Calculations on InGaAsSb in R3m with PET-MAD-S 1.6+D3(BJ) (machine-learned potential) yield a volume of the conventional unit cell (hexagonal axes, 12 atoms) of 338.1 Å³ and a volume per atom of 28.18 Å³.